Simulation summary

| formula | space group | system | functional | remark | result |
|---|---|---|---|---|---|
| Sr3Al2Ge4 | C2/m | - | HSE06 + spin-orbit coupling | - | relaxation-time-normalized conductivity at 300 K (undoped, third-highest principal value) 1.4 ×10¹⁸ per Ω m s; relaxation-time-normalized conductivity at 600 K (undoped, third-highest principal value) 2.5 ×10¹⁸ per Ω m s; relaxation-time-normalized conductivity at 900 K (undoped, third-highest principal value) 4.0 ×10¹⁸ per Ω m s |
| LaAcCrN4 | P21/m | - | r2SCAN shifted to the HSE06 gap | - | index of refraction for b-polarized light (589 nm) 2.76; index of refraction at 589 nm for light polarized 46° from the c-axis 2.79; refractive index at 589 nm for light polarized at 26° to a 2.87 |
| CdGa7Al7PbAs16 | C2 | - | DFT (r2SCAN) | - | mass density 4.83 g cm⁻³; signed distance to the hull of all other phases (positive above) 30 meV/atom; E_coh 3.42 eV per atom |
| TaPd3 | Pmmn | on the lattice of TaNi3 | DFT (r2SCAN) | - | lowest zone-center optical phonon frequency (negative if imaginary) 152.0 1/cm |
| ZnGa2Te2Se2 | P1 | - | r2SCAN+rVV10 | - | average second-order on-site IFC of Zn atoms 90 N/m; average second-order on-site IFC of Ga atoms 141 N/m; average second-order on-site IFC of Te atoms 122 N/m; average second-order on-site IFC of Se atoms 125 N/m |
| Cs2BaPb2S4 | C2/m | - | r2SCAN+rVV10 | - | electron density-of-states effective mass 0.77 m_0; CB effective density of states at 300 K 1.7e+19 per cm³; energy separation between the two lowest conduction bands 0.71 eV; hole effective mass m_p* 1.3 m_0; m*_DOS,h 2.9 m_0; valence-band effective DOS at 300 K 1.2e+20 per cm³ |
| ZrAs on AlN(000-1) | - | - | r2SCAN with HSE06 band edges | this method failed its lab check | φ_Bn 2.91 eV; φ_Bp 2.70 eV |
| NaCu2AmF8 | I422 | - | r2SCAN shifted to the HSE06 gap | - | long-wavelength limit of the optical refractive index n_∞ 1.63; optical dielectric constant 2.64; index of refraction at 589 nm 1.68; birefringence Δn at long wavelengths 0.081; birefringence at a wavelength of 589 nm 0.117; Abbe number 10 |
| CoSiF6·6H2O | P-1 | - | r2SCAN+U+rVV10 | - | Co magnetic moment 2.65 μ_B |
| Ca3CdO4 | Pmmm | - | DFT (PBEsol) | - | Θ_D (elastic) 543.3 K |
| Au(SeO3)Cl | P-1 | Au self-interstitial | r2SCAN+rVV10 with HSE06 band edges | further charges may be stable | number of unpaired electrons per defect of charge +2 1; number of unpaired electrons per defect of charge +1 0.00; number of unpaired electrons per defect of charge 0 1 |
| melt-quenched amorphous SiLaOx (Si:La = 90:10) | - | - | a learned potential | - | ρ 2.578 g cm⁻³; number density (ρ_N) 65.068 atoms/nm³; cation coordination number (average) 4.227 |